Rb2MnCl4 [I4/mmm]; LDA (remark: other calculations of this phase find no net moment); net moment: 4.98 μB/formula unit